First-principles data

Task: estimate the r²SCAN+rVV10 result for C12H12Cl4Cu2N6 [C2/c].
Answer: Cu-site Vzz -10.0 ×10²¹ V/m², EFG asymmetry parameter η at the Cu site 0.38, magnitude of e²qQ/h at the Cu site 53.3 MHz and highest ν_NQR(Cu) 27.3 MHz

Q: What does r²SCAN+rVV10 give for SrSb2S4 [Cc]?
A: The Sr-site Vzz is 3.76 ×10²¹ V/m², the EFG asymmetry parameter η at the Sr site is 0.24, the magnitude of e²qQ/h at the Sr site is 27.7 MHz and the highest ν_NQR(Sr) is 4.60 MHz.

Task: estimate the r2SCAN meta-GGA result for YZrPt6 [P4/mmm].
Answer: Y-site Vzz 0.92 ×10²¹ V/m², EFG asymmetry parameter η at the Y site 0.00, Zr-site Vzz -1.06 ×10²¹ V/m², EFG asymmetry parameter η at the Zr site 0.00, magnitude of e²qQ/h at the Zr site 4.50 MHz and highest ν_NQR(Zr) 1.35 MHz

Task: estimate the r2SCAN meta-GGA result for BiAgCaS3 [P2_1/m].
Answer: Ag-site Vzz 5.82 ×10²¹ V/m², EFG asymmetry parameter η at the Ag site 0.12, Ca-site Vzz 1.55 ×10²¹ V/m², EFG asymmetry parameter η at the Ca site 0.00, magnitude of e²qQ/h at the Ca site 1.53 MHz and highest ν_NQR(Ca) 0.327 MHz